DFT results

With r2SCAN+rVV10 with HSE06 band edges, we obtain for a C-on-O substitution (CO) in Te4O9 in R-3 (Wyck. 18f, x/a = 0.03, y/b = 0.77, z/c = 0.55) (remark: further charges may be stable) a zero-phonon line for hole capture in charge state +3 of 1.94 eV, a dFC (hole capture, initial charge state +3) of 1.05 eV, a mean phonon energy of the q → q + 1 hole-capture transition with q = +3 of 61 meV, a Huang–Rhys factor (lower bound) for hole capture in the +3 charge state of 17.2, a classical activation energy for non-radiative capture of a hole by the defect with charge +3 of 0.19 eV and a PL band maximum ħω_max for radiative capture of a VBM hole in charge state +3 of 0.89 eV.
Calculations on CuSrBaAs2 in Cmc2_1 with r²SCAN (remark: doubtful: it relaxed to a cell whose proportions differ from the given one's by over 8%) yield a density of states within about 0.2 eV of the Fermi energy of 0.593 states/eV per atom, a GH of 18.23 GPa, an E_VRH of 47.07 GPa, a VRH Poisson's ratio of 0.291, a vL (polycrystal) of 3.525 km/s and an isotropic aggregate VS of 1.913 km/s.
With GGA-PBEsol, we obtain for Zn3Mn2Zr in P4/mmm (under biaxial strain of -2% in the (001) plane) a density of states within about 0.4 eV of the Fermi energy of 0.669 states/eV per atom, a maximum spin magnetic moment on a single atom of 3.221 Bohr magnetons, a strain energy of 2.284 meV per atom and an average in-plane stress (tensile positive) of -1.357 GPa.
With r2SCAN+U, we obtain for Fe3B2O6 in Pnnm (evaluated at temperature T = 600 K) a median free path ℓ of the phonons that carry heat of 7.1 nm, a median phonon group velocity (heat-carrying modes) of 3.4 km/s and a median relaxation time τ of the heat carriers of 2.1 ps.
Calculations on Bi2Gd4O9 in I4/m with r²SCAN yield an average surface energy γ_avg of the Wulff particle of 0.70 J/m², a fraction of the Wulff shape covered by the predominant {hkl} family of 54 %, a particle flatness (Wulff model) of 1, an elongation of the Wulff shape of 1.26, a degree of sphericity of the equilibrium crystal habit of 0.90 and a formation energy E_f of 5 nm NPs of -2.802 eV atom⁻¹.
With r2SCAN+U, we obtain for CrLi2O3 in Fddd a density ρ of 3.78 g/cm^3 and a formation energy ΔEcp relative to the most competing phases of 18 meV per atom.
With r2SCAN+U, we obtain for Cu11Mn13O32 in R32 a magnetic moment per atom of 0.50 Bohr magnetons per atom.
Calculations on Sc5InGe2 in I4/mcm with r²SCAN yield a CIELAB lightness L* of 70, a redness (a*) of 7, a b* of -2 and a CIELAB chroma of 7.
Calculations on Bi3ScSe4Te2 in Cm with r2SCAN+D3(BJ) yield a density ρ of 6.878 g/cm^3, an average nearest-neighbor distance ⟨dNN⟩ of 2.827 Å, a length of lattice vector a of 20.01 Å, a b of 4.128 Å, a cell length c of 7.312 Å and a lattice angle β of the conventional cell of 96.28 °.
Calculations on C5H4OS3 in P2_1/c with r²SCAN yield a bandgap (r2SCAN, SOC not included) of 2.77 eV.
With r2SCAN+U, we obtain for FeAsO4 in Imma a lattice vibrational free energy at 50 K of 75 meV per atom, a lattice vibrational free energy at 100 K of 74 meV per atom, a lattice vibrational free energy at 200 K of 66 meV per atom, a lattice vibrational free energy at 298 K of 51 meV per atom, a lattice vibrational free energy at 600 K of -29 meV per atom and a lattice vibrational free energy at 1000 K of -189 meV per atom.
Calculations on ScAuBaTe3 in P2_1/m with r2SCAN+rVV10 yield an electron mass in a direction 8° away from the perpendicular to the b–c plane of 0.33 m0, an electron effective mass along the b axis of 0.36 m0 and an electron effective mass in a direction tilted 8 degrees from the c axis of 1.6 m0.
With PET-OMAD-S (machine-learned potential), we obtain for PbBaS2 in Pm a minimum optical phonon frequency ω_min at the Γ point (imaginary modes negative) of 47.62 1/cm.
Calculations on AlInS2 in C2/m with HSE yield an average volume per atom of 25.8 Å^3/atom.
Calculations on Al2CuAgS4 in I-4 with r²SCAN yield a formation energy from the elements of -0.93 eV atom⁻¹.
Calculations on the (102) surface of Mg3TiVN5 in P21 with r²SCAN yield a surface formation energy of 1.72 J/m².